Simulation summary

crystal, symmetry, functional, remark, result
Ga4Te3Se, Pm, rVV10, -, volume of the unit cell 241.6 Å³; number of atoms in the cell 8
Hf2TiGe2, "P4/mbm, #127", BEEF-vdW, -, volume of the unit cell (10 atoms) 181.3 Å³
BaFe2O4, "Cmc21, #36", r2SCAN+U, -, volume of the unit cell (Z = 8) 872.5 Å³
K3TeO3F3, R3, r2SCAN+D4, -, volume of the unit cell (hexagonal axes) 507.4 Å³; number of atoms in the cell 30
Mg3CdO4, Pm-3m, DFT-PBE, -, volume of the unit cell 87.62 Å³; number of formula units Z 1
MnNi5, Cmmm, HISS, doubtful, volume of the unit cell (Z = 2) 151.0 Å³
NaZn2, "P6/mmm, #191", DFT-PBEsol, -, volume of the unit cell 54.14 Å³; number of atoms in the cell 3
CdZn4S4Te, "R3m, #160", PET-MAD-S 1.6 (machine-learned potential), -, volume of the unit cell (hexagonal axes) 671.6 Å³; number of formula units Z 3; volume per atom 22.39 Å³
rock-salt SnSe, "Fm-3m, #225", AM05, -, volume of the unit cell (Z = 4) 211.4 Å³
Y4GaPS2, P2/m, DFT-HSE06, -, volume of the unit cell 181.6 Å³; number of atoms in the cell 8; volume per atom 22.70 Å³
Ca3NiC4, "C2/m, #12", DFT-r2SCAN, -, volume of the unit cell (16 atoms) 245.9 Å³; volume per atom 15.37 Å³
CsAuP, Cmce, r2SCAN+rVV10, -, volume of the unit cell (Z = 8) 721.7 Å³; volume per atom 30.07 Å³
La2MgMnNi8, P-4m2, DFT-r2SCAN, -, volume of the unit cell 175.3 Å³; number of atoms in the cell 12
3R-WS2, "R3m, #160", optB88-vdW, -, "volume of the unit cell (hexagonal axes, 9 atoms) 164.5 Å³"
Pd2PtAu, "P4/mmm, #123", DFT-r2SCAN, -, volume of the unit cell 62.49 Å³; number of formula units Z 1; volume per atom 15.62 Å³
LaTaN2O, P21/m, DFT-r2SCAN, -, volume of the unit cell 175.1 Å³; number of formula units Z 2